Simulation summary

La6Ge3I5 (space group C2/m) was studied in r2SCAN+rVV10 (remark: metallic, and in good metals electrons carry most of the heat), where its Pugh's ratio B/G equals 1.71, its longitudinal acoustic velocity equals 3.21 km s⁻¹, its transverse sound velocity equals 1.84 km s⁻¹, its average sound speed v_avg equals 2.04 km s⁻¹, its characteristic Debye temperature Θ equals 184 K and its κ_min equals 0.35 W/mK.
Within r2SCAN, Ba4Ag2In (space group R-3m) (remark: metallic, and in good metals electrons carry most of the heat) is found to have a Pugh's ratio B/G of 1.72, a longitudinal acoustic velocity of 2.54 km s⁻¹, a transverse sound velocity of 1.45 km s⁻¹, an average sound speed v_avg of 1.62 km s⁻¹, a characteristic Debye temperature Θ of 140 K and a κ_min of 0.26 W/mK.
Rb2Ca3Br8 (rubidium calcium bromide) (space group C2/m, #12) was studied in r2SCAN+rVV10, where its Pugh's ratio B/G equals 3.72, its longitudinal acoustic velocity equals 2.60 km s⁻¹, its transverse sound velocity equals 1.16 km s⁻¹, its average sound speed v_avg equals 1.31 km s⁻¹, its characteristic Debye temperature Θ equals 116 K and its κ_min equals 0.24 W/mK.
Within r2SCAN, La2Pd3Zn4Al intermetallic (space group P-4m2, #115) (remark: metallic, and in good metals electrons carry most of the heat) is found to have a Pugh's ratio B/G of 4.80, a longitudinal acoustic velocity of 3.95 km s⁻¹, a transverse sound velocity of 1.60 km s⁻¹, an average sound speed v_avg of 1.81 km s⁻¹, a characteristic Debye temperature Θ of 200 K and a κ_min of 0.55 W/mK.
2H graphite (carbon) was studied in r2SCAN+rVV10, where its Pugh's ratio B/G equals 1.37, its longitudinal acoustic velocity equals 11.9 km s⁻¹, its transverse sound velocity equals 7.26 km s⁻¹, its average sound speed v_avg equals 8.02 km s⁻¹, its characteristic Debye temperature Θ equals 1160 K and its κ_min equals 3.5 W/mK. When it is measured, the longitudinal speed of sound is 4.21 km/s (graphite, sample density 2.17 g/cm3) and the Debye temperature is 1970 K (graphite, approximate). When C (diamond, Fd-3m) is measured, the transverse speed of sound is 12.3 km/s (derived from measured elastic constants).
Within r2SCAN, Ba4Sr4Mg (space group I4/m) (remark: metallic, and in good metals electrons carry most of the heat) is found to have a Pugh's ratio B/G of 2.00, a longitudinal acoustic velocity of 2.41 km s⁻¹, a transverse sound velocity of 1.32 km s⁻¹, an average sound speed v_avg of 1.47 km s⁻¹, a characteristic Debye temperature Θ of 114 K and a κ_min of 0.19 W/mK.
Sr6In5Al intermetallic (space group Cmmm, #65) was studied in r2SCAN (remark: metallic, and in good metals electrons carry most of the heat), where its Pugh's ratio B/G equals 1.55, its longitudinal acoustic velocity equals 3.49 km s⁻¹, its transverse sound velocity equals 2.06 km s⁻¹, its average sound speed v_avg equals 2.28 km s⁻¹, its characteristic Debye temperature Θ equals 212 K and its κ_min equals 0.41 W/mK.
HfZr2C2 (hafnium zirconium carbide) (space group C2/c, #15) was studied in r2SCAN (remark: metallic, and in good metals electrons carry most of the heat), where its Pugh's ratio B/G equals 1.46, its longitudinal acoustic velocity equals 6.28 km s⁻¹, its transverse sound velocity equals 3.75 km s⁻¹, its average sound speed v_avg equals 4.15 km s⁻¹, its characteristic Debye temperature Θ equals 496 K and its κ_min equals 1.2 W/mK.